First-principles data

With r2SCAN+rVV10, we obtain for trigonal Ge2Sb2Se5 (No. 164) a total magnetic moment per formula unit of 0.00 μB.

Calculations on tetragonal Ti-V-Mn compound TiV2Mn3 (No. 123) with PBEsol yield a net moment of 0.47 μB per formula unit.

With r2SCAN, we obtain for tetragonal Sr-La-Pb compound SrLaPb6 (No. 123) a total spin moment per formula unit of 0.00 μB.

With PBEsol, we obtain for monoclinic CuCd(SeO3)2 (No. 14) (remark: in its own antiferromagnetic order) a total spin moment of 0.00 μB/formula unit.

With AM05, we obtain for MnFe2Pt2Co (P4/mmm) (remark: another spin order may be lower) a total spin moment per formula unit of 11.77 μB.

With r2SCAN, we obtain for orthorhombic BaBr2 (Pnma) a magnetic moment of 0.00 μB/formula unit.

Calculations on Ce5NpN6 (C2/m) with r2SCAN yield a net magnetic moment of 6.90 μB per formula unit.

Calculations on hexagonal zirconium niobium mercury carbide ZrNbHgC (No. 186) with r2SCAN yield a net moment of 0.00 μB/formula unit.

With PBE, we obtain for monoclinic LiB2H7 (No. 5) a net magnetic moment of 0.00 μB per formula unit.

With r2SCAN, we obtain for Ga3SiCN3 (P3m1) a net moment per formula unit of 0.00 μB.

With PBEsol, we obtain for MnCo (Pm-3m) a magnetic moment of 4.01 μB/formula unit.

With PBEsol, we obtain for A15 V3Pd (Pm-3n) a total spin moment of 0.00 μB per formula unit.

With r2SCAN, we obtain for trigonal scandium chromium telluride ScCrTe2 (No. 164) a total magnetic moment of 0.00 μB/formula unit.

Calculations on tetragonal Ni-Pd-Au compound Ni2Pd2Au (No. 123) with r2SCAN (remark: the magnetic order is undecided) yield a magnetic moment of 2.04 μB/formula unit.

With r2SCAN, we obtain for Nb4RuGe3 (I4/mcm) (remark: the magnetic order is undecided) a net moment per formula unit of 1.05 μB.

Calculations on monoclinic silver vanadium bromide AgVBr4 (No. 15) with r2SCAN+U+rVV10 yield a total magnetic moment of 2.00 μB/formula unit.